Compound; Symmetry; Method; Result
Al4SbPAs2; Pm; GGA-PBE; "cell volume V 196.0 Å³; number of formula units Z 1; volume per atom 24.50 Å³"
ordered Ga₀.₅In₀.₅Bi; Ama2, #40; GGA-PBEsol; "cell volume V 1107 Å³; number of atoms in the cell 32; volume per atom 34.61 Å³"
LaNi3PtGa6; Amm2; GGA-PBEsol; "cell volume V 337.2 Å³; number of formula units Z 2"
BaLa4O6; Cmcm; r²SCAN; cell volume V (44 atoms) 788.5 Å³
Rb₂AuI; P4/mmm, #123; HSE06; "cell volume V 163.8 Å³; number of atoms in the cell 4; volume per atom 40.96 Å³"
AgZn₂GaS₄; I-42m, #121; r²SCAN; "cell volume V 328.0 Å³; number of formula units Z 2"
In₄NP₂As; P3m1, #156; PET-OMAD-S (machine-learned potential); cell volume V (Z = 1) 187.6 Å³
Fe₃Ge; Pm-3n, #223; GGA-PBE; "cell volume V 98.32 Å³; number of formula units Z 2"
Au₂HgSnSeTe₃; Cm, #8; PET-OMAD-S (machine-learned potential); "cell volume V 499.9 Å³; number of formula units Z 2"
Ba₃Ga₁₀GeO₂₀; C2/m, #12; r²SCAN; cell volume V (68 atoms) 905.1 Å³
LiGaSe2; Ima2; SevenNet-l3i5 (machine-learned potential); "cell volume V (32 atoms) 768.6 Å³; volume per atom 24.02 Å³"
disodium disulfide; C2/m, #12; LC-ωPBE; "cell volume V 165.1 Å³; number of atoms in the cell 8"